First-principles data

We ran r2SCAN+rVV10 with HSE06 band edges on the La_Ba defect in tetragonal Ba2HfSe2S2 in I4/mmm (in the growth that favours it most) and found that its E_f(q = +1, E_F = E_VBM) is -1.49 eV and its E_f(q = 0, E_F = E_VBM) is -0.09 eV. We ran r2SCAN with HSE06 band edges on the V_O defect in tetragonal PdTiO4 in I4_1md (site 8b at 0 0.3 0.5, in equilibrium with the phases into which the crystal would decompose) (remark: further charges may be stable) and found that its E_f(q = +1, E_F = E_VBM) is 0.32 eV and its E_f(q = 0, E_F = E_VBM) is 1.73 eV. When the Cu_Nb defect in orthorhombic Cu3NbSe2S2 in Cmm2 (in the growth that favours it most) is calculated with r2SCAN with HSE06 band edges, the E_f(q = -2, E_F = E_VBM) is 4.23 eV and the E_f(q = -3, E_F = E_VBM) is 6.89 eV. When interstitial Zn in wurtzite ZnS in P63mc (in the growth that favours it most) is calculated with r2SCAN with HSE06 band edges (remark: further charges may be stable), the E_f(q = +2, E_F = E_VBM) is -0.87 eV, the E_f(q = +1, E_F = E_VBM) is 1.02 eV and the E_f(q = 0, E_F = E_VBM) is 3.41 eV. When the K_Cs defect in trigonal CsNO2 in P3_121 (in equilibrium with the phases into which the crystal would decompose) is calculated with r2SCAN with HSE06 band edges, the E_f(q = +1, E_F = E_VBM) is -1.08 eV and the E_f(q = 0, E_F = E_VBM) is 0.37 eV. When H vacancy in C15H12Br2N2O3 in Cc (site 4a at 0.25 0.03 0.76, in equilibrium with the phases into which the crystal would decompose) is calculated with r2SCAN+rVV10 with HSE06 band edges (remark: further charges may be stable), the E_f(q = +1, E_F = E_VBM) is 2.08 eV, the E_f(q = 0, E_F = E_VBM) is 1.43 eV and the E_f(q = -1, E_F = E_VBM) is 3.04 eV. We ran r2SCAN with HSE06 band edges on the Ta_Sr defect in tausonite (SrTiO3) (in the growth that favours it most) (remark: further charges may be stable; The perfect crystal gains by a distortion that a defect or a carrier set off in another calculation, so it is probably unstable at 0 K, and these numbers are for the undistorted form) and found that its E_f(q = +2, E_F = E_VBM) is -4.20 eV. When the Sb_Sn defect in tetragonal Cu2MgSnSe4 in I-4 (in the growth that favours it most) is calculated with r2SCAN with HSE06 band edges, the E_f(q = +1, E_F = E_VBM) is 0.22 eV, the E_f(q = 0, E_F = E_VBM) is 0.83 eV and the E_f(q = -1, E_F = E_VBM) is 1.88 eV. We ran r2SCAN with HSE06 band edges on O vacancy in Sr2ZnPdO5 in Cmc21 (site 4a at 0 0.36 0.68, in equilibrium with the phases into which the crystal would decompose) and found that its E_f(q = +1, E_F = E_VBM) is 0.72 eV and its E_f(q = 0, E_F = E_VBM) is 1.82 eV. We ran r2SCAN with HSE06 band edges on the O_Te defect in wurtzite BeTe (in the growth that favours it most) and found that its E_f(q = 0, E_F = E_VBM) is 2.91 eV, its E_f(q = -1, E_F = E_VBM) is 5.25 eV and its E_f(q = -2, E_F = E_VBM) is 6.42 eV. We ran r2SCAN+rVV10 with HSE06 band edges on V on Ag's site in CsAgCl2 in Cmcm (in the growth that favours it most) (remark: further charges may be stable) and found that its E_f(q = +3, E_F = E_VBM) is 0.34 eV, its E_f(q = +2, E_F = E_VBM) is -0.58 eV, its E_f(q = +1, E_F = E_VBM) is 0.34 eV and its E_f(q = 0, E_F = E_VBM) is 3.37 eV. We ran r2SCAN with HSE06 band edges on the P_Si defect in hexagonal Sr3Ta6Si4O26 in P-62m (in the growth that favours it most) and found that its E_f(q = +1, E_F = E_VBM) is -3.50 eV, its E_f(q = 0, E_F = E_VBM) is 1.20 eV and its E_f(q = -1, E_F = E_VBM) is 5.96 eV.